compound  symmetry  system  functional  remark  result
Al$_2$SrH$_2$  P-3m1  -  r²SCAN  -  C11 122 GPa; C12 27.1 GPa; C13 19.2 GPa; C33 58.3 GPa; C44 40.0 GPa; C14 -7.9 GPa
Y3SnH4  P4/mmm  -  r²SCAN  -  mean atomic volume 15.3 Å^3/atom
CrRb$_3$F$_6$  Fm-3m  -  r2SCAN+U  -  paramagnetic Curie temperature θ$_p$ -0.88 K
(110) GaPtV surface  I4mm  9.8 Å film  HSEsol  doubtful: it includes the strain energy of another functional's geometry  surface energy per unit area 2.09 J m-2
Sn$_2$Nb$_4$CN  P-3m1  119Sn nuclear gamma resonance (NGR) spectrum  r²SCAN  -  chemical isomer shift of tin relative to SnO$_2$ or CaSnO$_3$ 1.95 mm/s; nuclear quadrupole splitting of Sn 2.10 mm/s; V$_{zz}$(Sn) -25.3 ×10²¹ V/m²; EFG asymmetry parameter η at the Sn site 0.00
Zn$_2$Rh$_3$Ni  Cmmm  -  r²SCAN  -  Ni 3d partial density of states at the Fermi level per eV per Ni atom 0.37; Rh 4d partial density of states at the Fermi level per eV per Rh atom 0.65; Zn 3d partial density of states at the Fermi level per eV per Zn atom 0.017
Ga$_9$Zr$_2$Sc  P4/mmm  -  r²SCAN  -  abs(C$_Q$) for Zr 0.940 MHz; highest-frequency Zr NQR line 0.282 MHz
PuAg$_2$NaCl$_6$  R-3  -  r2SCAN+rVV10  -  mean atomic volume 25.7 Å^3/atom
Zr$_3$La$_4$O$_{12}$  P-1  at 600 K  r²SCAN  -  a-axis phonon thermal conductivity κ$_{ph}$ 2.5 W/m·K; lattice thermal conductivity along the b axis 2.7 W/m·K; phonon thermal conductivity parallel to c 2.3 W/m·K
W$_3$AgO$_9$F  Cc  -  HSE  -  calculated band-gap energy 2.87 eV
SnLi$_2$TeO$_6$  Pnn2  at 300 K  r²SCAN  -  ω at 50% κ$_{ph}$ accumulation 57 cm-1; ω at 90% κ$_{ph}$ accumulation 148 cm-1
TaGaSrO$_5$  C2/c  Li at the Sr position  r2SCAN with HSE06 band edges  -  PL band width W(300 K) for electron capture by the 0 state 0.74 eV
Fe-langasite TaFe$_3$Sr$_3$Si$_2$O$_{14}$  -  -  r2SCAN+U  -  bulk elastic modulus 98 GPa
CoTa$_4$P  P4/mcc  C at the P position, 1 in 4  GGA-PBEsol  -  N(E) within ~0.4 eV of E$_F$ 0.768 states/eV per atom
Al$_3$GaAs$_3$Sb  P3m1  +2.4% biaxial strain in the (0001) plane  r²SCAN  -  lowest optical-branch frequency at the BZ center (negative for an imaginary mode) 48.22 cm-1
GaCu$_2$La$_3$  Cmmm  -  r²SCAN  -  CIELAB lightness L* 80; color coordinate a* 0.00; CIE 1976 b* coordinate 5; C* (CIELAB color) 5